First-principles data

With r2SCAN, we obtain for CaNi9Rh3Ge2As5 in Pm, No. 6 a calculated density of 8.32 g/cm3, an energy relative to the most stable decomposition products of 108 meV per atom, a cohesive energy of the solid of 4.47 eV atom⁻¹ and an electronic DOS g(E_F) of 0.67 per eV per atom.
With r2SCAN, we obtain for Cu2AgIn4 in R-3m, No. 166 a calculated density of 7.943 g/cm3, an average nearest-neighbour interatomic distance of 2.674 angstrom, a unit-cell edge length a of 4.323 angstrom, a cell parameter along the c axis of 26.90 angstrom and an average of the 8 shortest interatomic distances from the Cu site of 2.702 angstrom.
With r2SCAN, we obtain for cinnabar-type mercury(II) selenide a calculated density of 8.34 g/cm3, an energy relative to the most stable decomposition products of -155 meV per atom and a cohesive energy of the solid of 1.76 eV atom⁻¹. In the lab, HgSe (F-43m) shows a cohesive energy of 344 kJ/mol (heats of formation). In the lab, HgSe (sphalerite, F-43m) shows a density of 8.25 g/cm³.
Calculations on dibismuth triselenide in R-3c, No. 167 with r²SCAN+D4 yield a calculated density of 7.01 g/cm3 and an energy relative to the most stable decomposition products of 71 meV per atom. Experiment gives Bi2Se3 (paraguanajuatite, R-3m) a density of 7.68 g/cm³ (single crystal).
With r2SCAN, we obtain for Re3Ir in Pm-3m, No. 221 (biaxial ε_∥ = -2%, (001) plane) a calculated density of 21.86 g/cm3, an average nearest-neighbour interatomic distance of 2.685 angstrom, a min. Re–1NN distance of 2.685 angstrom, a largest Re–ligand distance in the first coordination shell of 2.742 angstrom and an out-of-plane strain normal to (001) of 2.120 %.
Calculations on CuSe in P-3m1 with r²SCAN+rVV10 yield a calculated density of 5.97 g/cm3, a cohesive energy of the solid of 3.57 eV atom⁻¹ and an electronic DOS g(E_F) of 0.50 per eV per atom. Experimentally, CuSe (P63/mmc) has a cohesive energy of 603 kJ/mol (heats of formation). Experimentally, CuSe (klockmannite, P63/mmc) has a density of 6.122 g/cm³ (298 K, X-ray density).
With r²SCAN+rVV10, we obtain for amorphous Al47Hf27Y20Sc6 oxide (remark: a learned potential made the glass) a mass density (ρ) of 5.581 g/cm3, a tensile modulus of 140.656 GPa, an average cation coordination of 5.474, an average bond distance of 2.039 angstrom and an energy of formation of -3.541 eV atom⁻¹.
With r2SCAN, we obtain for Ba2GaAl7 in P-4m2, No. 115 a calculated density of 3.76 g/cm3.
Calculations on Ca4YSe5 in R-3m, No. 166 with r2SCAN yield a calculated density of 4.20 g/cm3, an energy relative to the most stable decomposition products of 6 meV per atom, a cohesive energy of the solid of 4.77 eV atom⁻¹ and an electronic DOS g(E_F) of 0.14 per eV per atom.
With r2SCAN, we obtain for La4IrO7 in C2/m, No. 12 a calculated density of 7.66 g/cm3, an energy relative to the most stable decomposition products of 60 meV per atom, a cohesive energy of the solid of 6.71 eV atom⁻¹ and an electronic DOS g(E_F) of 0.17 per eV per atom.
With r²SCAN+rVV10, we obtain for Mn2Ga2Al2Te7Se in Pm a calculated density of 4.97 g/cm3, an energy relative to the most stable decomposition products of 39 meV per atom and a cohesive energy of the solid of 3.42 eV atom⁻¹.
Calculations on amorphous Ge30P10Se42Te18 with r²SCAN+rVV10 (remark: a learned potential made the glass) yield a mass density (ρ) of 4.562 g/cm3, a tensile modulus of 23.4 GPa, a mean coordination of 2.71, an average bond distance of 2.448 angstrom and an energy of formation of -0.0786 eV atom⁻¹.
Calculations on HfTa2N in P4/nmm, No. 129 with r2SCAN yield a calculated density of 15.23 g/cm3, an energy relative to the most stable decomposition products of 54 meV per atom, a cohesive energy of the solid of 7.68 eV atom⁻¹ and an electronic DOS g(E_F) of 0.58 per eV per atom.
With r2SCAN, we obtain for Ba2CaZn in P4/mmm, No. 123 a calculated density of 3.61 g/cm3.
Calculations on Ta2NbC3 in Immm, No. 71 with r2SCAN yield a calculated density of 12.17 g/cm3, an energy relative to the most stable decomposition products of 13 meV per atom, a cohesive energy of the solid of 8.21 eV atom⁻¹ and an electronic DOS g(E_F) of 0.31 per eV per atom.
With r2SCAN, we obtain for LaAu2F8 in I422 a calculated density of 6.22 g/cm3.
Calculations on SmAgIn2 in P4/mbm, No. 127 with r2SCAN yield a calculated density of 8.44 g/cm3 and an electronic DOS g(E_F) of 0.571 per eV per atom.
With r2SCAN, we obtain for Mg3GeO5 in R-3m, No. 166 a calculated density of 4.18 g/cm3, an energy relative to the most stable decomposition products of -4 meV per atom and a cohesive energy of the solid of 5.24 eV atom⁻¹.
Calculations on Sr6ZrTi3Tc2O18 in P21/c with r²SCAN+U yield a calculated density of 5.53 g/cm3 and an energy relative to the most stable decomposition products of 11 meV per atom.
Calculations on Pd11Ag24Te in Cm with r2SCAN yield a calculated density of 10.76 g/cm3, an energy relative to the most stable decomposition products of 26 meV per atom and an electronic DOS g(E_F) of 0.28 per eV per atom.
With r2SCAN, we obtain for Mn5SiO12 in Cmmm a calculated density of 5.10 g/cm3, an energy relative to the most stable decomposition products of 40 meV per atom and a cohesive energy of the solid of 5.19 eV atom⁻¹.
With r²SCAN+rVV10, we obtain for amorphous As14Te54S32 (remark: a learned potential made the glass) a mass density (ρ) of 4.747 g/cm3, a tensile modulus of 18.985 GPa, a mean coordination of 2.283, an average bond distance of 2.569 angstrom and an energy of formation of 0.074 eV atom⁻¹.
Calculations on Sc3Ir4Al in Pmmm, No. 47 with r2SCAN yield a calculated density of 12.27 g/cm3, an energy relative to the most stable decomposition products of 26 meV per atom, a cohesive energy of the solid of 6.60 eV atom⁻¹ and an electronic DOS g(E_F) of 0.09 per eV per atom.
With r²SCAN+U, we obtain for ferrous molybdate in P21, No. 4 a calculated density of 5.52 g/cm3. Experimentally, FeMoO4 (β (MnMoO4 type, monoclinic), C2/m) has a density of 4.368 g/cm³ (X-ray density).
With r2SCAN, we obtain for Ni14Pt2Si16C in P1, No. 1 (NM calculation) a calculated density of 6.82 g/cm3, a cohesive energy of the solid of 5.19 eV atom⁻¹ and an electronic DOS g(E_F) of 0.285 per eV per atom.
With r²SCAN+rVV10, we obtain for amorphous Zr67Si33 oxynitride with 22% N (remark: a learned potential made the glass) a mass density (ρ) of 4.60 g/cm3.
With r²SCAN+rVV10, we obtain for defect chalcopyrite HgIn2Te4 in I-4, No. 82 a calculated density of 6.33 g/cm3, an energy relative to the most stable decomposition products of -16 meV per atom and a cohesive energy of the solid of 2.65 eV atom⁻¹. As measured, it has a density of 6.3 g/cm³ (defect chalcopyrite (uncertain)).
With r²SCAN+rVV10, we obtain for Sr7Sn10As12 in P-1, No. 2 a calculated density of 5.52 g/cm3, an energy relative to the most stable decomposition products of 19 meV per atom and a cohesive energy of the solid of 3.67 eV atom⁻¹.
With r2SCAN, we obtain for La7Ir5 in C2/m, No. 12 a calculated density of 9.57 g/cm3, an energy relative to the most stable decomposition products of 9 meV per atom, a cohesive energy of the solid of 6.01 eV atom⁻¹ and an electronic DOS g(E_F) of 0.60 per eV per atom.
With r2SCAN, we obtain for VIr5 in Cmmm, No. 65 a calculated density of 20.07 g/cm3, an energy relative to the most stable decomposition products of 15 meV per atom, a cohesive energy of the solid of 7.07 eV atom⁻¹ and an electronic DOS g(E_F) of 0.57 per eV per atom.
Calculations on Ba2PtAu3Sb4 in P-4m2, No. 115 with r²SCAN+rVV10 yield a calculated density of 9.96 g/cm3.
With r²SCAN+rVV10, we obtain for TiP2S6 in Fdd2, No. 43 a calculated density of 2.24 g/cm3, an energy relative to the most stable decomposition products of -35 meV per atom and a cohesive energy of the solid of 4.07 eV atom⁻¹.